First-principles data

SrIr2P2 [P3221]; r2SCAN, harmonic; ratio of the lowest phonon gap's upper edge to its lower (1 if there is no gap) by r2SCAN 1.56; zero-point energy by r2SCAN 41.4 meV per atom; vibrational entropy at 298 K by r2SCAN 147.0 J/(mol K)
Rb4Hf2(O2)F10 [C2/m], element: O; r2SCAN+rVV10, harmonic; ratio of the lowest phonon gap's upper edge to its lower (1 if there is no gap) by r2SCAN 1.06; zero-point energy by r2SCAN 46.1 meV per atom; vibrational entropy at 298 K by r2SCAN 518 J/(mol K); mean frequency of O's vibrations by r2SCAN 409 cm⁻¹; mean force constant of O by r2SCAN 222 N/m; root-mean-square displacement of O along one axis at 0 K by r2SCAN 0.0693 Å
LiCN [Pnma]; r2SCAN, harmonic; ratio of the lowest phonon gap's upper edge to its lower (1 if there is no gap) by r2SCAN 1.08; zero-point energy by r2SCAN 88.2 meV per atom; vibrational entropy at 298 K by r2SCAN 66.9 J/(mol K)
MnAs2S4 [C2/m]; harmonic phonons (r2SCAN+rVV10, with PBEsol+U's Born charges); ratio of the lowest phonon gap's upper edge to its lower (1 if there is no gap) by r2SCAN 1; zero-point energy by r2SCAN 35.2 meV per atom; vibrational entropy at 298 K by r2SCAN 224.7 J/(mol K); harmonic heat capacity at 298 K by r2SCAN 161.0 J/(mol K)
MoO3 [I23]; r2SCAN, harmonic; ratio of the lowest phonon gap's upper edge to its lower (1 if there is no gap) by r2SCAN 1.07; zero-point energy by r2SCAN 76.2 meV per atom; vibrational entropy at 298 K by r2SCAN 72.8 J/(mol K) [lab value: MoO3 (orthorhombic, Pnma): standard entropy 77.7 J/(mol K) (298 K)]
dizirconium silicide (Zr₂Si) [I4/mcm, #140]; r2SCAN, harmonic; ratio of the lowest phonon gap's upper edge to its lower (1 if there is no gap) by r2SCAN 1.21; zero-point energy by r2SCAN 39.4 meV per atom; vibrational entropy at 298 K by r2SCAN 81.9 J/(mol K)
CsBF4 [Pnma]; r2SCAN+rVV10, harmonic; ratio of the lowest phonon gap's upper edge to its lower (1 if there is no gap) by r2SCAN 2.24; zero-point energy by r2SCAN 71.9 meV per atom; vibrational entropy at 298 K by r2SCAN 172.2 J/(mol K)
Cr₂SiO₅ [P1̄, #2]; harmonic phonons (r2SCAN, with PBEsol+U's Born charges); ratio of the lowest phonon gap's upper edge to its lower (1 if there is no gap) by r2SCAN 1.28; zero-point energy by r2SCAN 89.3 meV per atom; vibrational entropy at 298 K by r2SCAN 100.8 J/(mol K); harmonic heat capacity at 298 K by r2SCAN 130.4 J/(mol K)